| Compound | Symmetry | Case | Functional | Remark | Result |
|---|---|---|---|---|---|
| CrV₂Te₄ | Cm, no. 8 | - | r²SCAN | metallic, and in good metals electrons carry most of the heat | bulk over shear modulus 1.63; longitudinal sound speed 4.02 km/s; transverse sound speed 2.33 km/s; mean sound speed 2.59 km/s; Debye temperature 264 K; minimum lattice thermal conductivity 0.57 W/(m K) |
| BaSr₂AlO₄F | I4/mcm, no. 140 | Ca replacing Sr, 1 in every 8 substituted | r²SCAN | - | substitution energy -0.05 eV |
| BiGa3(BO3)4 | R32 | - | r²SCAN | - | electron mass (in the ab plane) 1.1 m_e; electron mass (along c) 1.5 m_e |
| PtF5 | P21/c | - | r2SCAN+rVV10 | - | states at the Fermi level 0.45 per eV per atom |
| K2NiF4-type calcium orthogermanate | - | (001) face, outermost layer O, subsurface Ca, from the bulk band edges | HSE | - | surface electron affinity 0.24 eV |
| La6Mg5In | Cmmm | - | r²SCAN | - | field gradient Vzz (In) -1.49 ×10²¹ V/m²; field gradient's asymmetry (In) 0.05; quadrupole coupling size (In) 27.8 MHz; highest NQR line (In) 4.63 MHz |
| amorphous (Nb₂O₅)₀.₆₇(Ta₂O₅)₀.₃₃ | - | - | r2SCAN+rVV10 | a learned potential made the glass | longitudinal speed of sound 4.02 km/s; transverse speed of sound 2.21 km/s |
| niobium ditelluride | P6₃/mmc, no. 194 | - | r2SCAN+rVV10 | - | absorption of a small sphere in water (400 to 700 nm) 7.3 μm²/μm³; absorption of a small sphere in water (700 to 1350 nm) 3.3 μm²/μm³ |
| La₂Pt₄Zn₅ | Fmmm, no. 69 | - | r²SCAN | - | mean Bader basin volume (La) 22.0 Å³; mean Bader basin volume (Pt) 23.3 Å³; mean Bader basin volume (Zn) 14.5 Å³ |
| TiFeRh₂ | Fm3̄m, no. 225 | - | r²SCAN | - | density 9.22 g/cm³; energy above competing phases 85 meV/atom; cohesive energy 5.59 eV/atom; states at Fermi level 1.05 per eV per atom |
| Ho₅Rh₃ | P6₃/mcm, no. 193 | - | r²SCAN | - | resistivity times mean free path along worst axis 32.4 ×10⁻¹⁶ Ω m²; spin polarisation of current -3 % |
| strontium selenite | P2₁/m, no. 11 | (100) face, d_slab = 16.9 Å | r²SCAN | - | mean distance to the nearest neighbour 1.880 Å; distance between the film's outermost nuclei 15.67 Å; shortest distance between two atoms 1.693 Å |
| copper niobate | C2/m, no. 12 | - | r2SCAN shifted to the HSE06 gap | - | refractive index at 589 nm (along b) 2.06; refractive index at 589 nm (at 4° from c) 2.10; refractive index at 589 nm (nearly perpendicular to the bc plane) 2.23 |
| LaGaSn₂ | P4/mmm, no. 123 | - | r²SCAN | - | nearest neighbours (La–Ga) 3.26 Å; nearest neighbours (Sn–Sn) 3.26 Å |
| Ba2YbReO6 | Fm-3m | - | r²SCAN | - | interband ε2 (0.5 eV) 5.8; interband ε2 (0.75 eV) 3.9; interband ε2 (1 eV) 3.4; interband ε2 (1.25 eV) 5.9; interband ε2 (1.5 eV) 4.3; interband ε2 (2 eV) 0.60 |
| Li2La3Se4 | R-3m | spin-orbit: if heavy | r²SCAN | - | resistivity at 300 K of a square wire 8 nm wide in r2SCAN, with any correction for spin-orbit coupling 60.1 μΩ cm |